{"compound": "rhombohedral HgSTe3Zn3", "space_group": "No. 160", "method": "r²SCAN", "enthalpy of formation [eV per atom]": -0.49}
{"compound": "tetragonal Ru3Ti4W", "space_group": "No. 123", "method": "GGA-PBEsol", "enthalpy of formation [eV per atom]": -0.56}
{"compound": "orthorhombic ordered Ni3Sb0.5As0.5", "space_group": "No. 65", "method": "LDA", "remark": "doubtful: it includes the strain energy of another functional's geometry", "enthalpy of formation [eV per atom]": -0.16}
{"compound": "orthorhombic BiTeY2", "space_group": "No. 74", "method": "r²SCAN", "enthalpy of formation [eV per atom]": -1.37}
{"compound": "triclinic AgAuO·H2O", "space_group": "No. 1", "system": "NM calculation", "method": "r2SCAN+rVV10", "enthalpy of formation [eV per atom]": -0.58}
{"compound": "triclinic C12H18Cd2Cl4N6Se2", "space_group": "No. 2", "method": "PET-OMAD-S+D3(BJ) (machine-learned potential)", "enthalpy of formation [eV per atom]": -0.24}
{"compound": "trigonal Cu4Pd3Sn3", "space_group": "No. 156", "method": "MACE-MPA-0 (machine-learned potential)", "enthalpy of formation [eV per atom]": -0.02}
{"compound": "rhombohedral AsCdScSe", "space_group": "No. 160", "method": "r²SCAN", "enthalpy of formation [eV per atom]": -0.97}
{"compound": "triclinic Cu2O3Si", "space_group": "No. 1", "method": "r²SCAN", "enthalpy of formation [eV per atom]": -1.69}
{"compound": "rhombohedral AuCV2", "space_group": "No. 166", "method": "r²SCAN", "enthalpy of formation [eV per atom]": -0.43}
{"compound": "tetragonal BMgNiRh2", "space_group": "No. 123", "method": "r²SCAN", "enthalpy of formation [eV per atom]": -0.40}
{"compound": "rhombohedral yttrium orthoaluminate", "space_group": "No. 167", "method": "r²SCAN", "enthalpy of formation [eV per atom]": -3.61, "experiment": "YAlO3 (perovskite, Pnma): formation enthalpy -1813.4 kJ/mol, or -3.7589 eV/atom (298 K)"}
{"compound": "PdSi64", "space_group": "P-43m", "method": "r²SCAN", "enthalpy of formation [eV per atom]": 0.01}
{"compound": "Zr2FeAl3", "space_group": "P63/mmc", "method": "MACE-MPA-0 (machine-learned potential)", "remark": "not the ground state", "enthalpy of formation [eV per atom]": -0.49}
{"compound": "SnPo", "space_group": "F-43m", "method": "PET-MAD-S 1.6 (machine-learned potential)", "enthalpy of formation [eV per atom]": 0.12}
{"compound": "tetragonal KP2Rh2", "space_group": "No. 139", "method": "r2SCAN+SOC", "enthalpy of formation [eV per atom]": -0.85}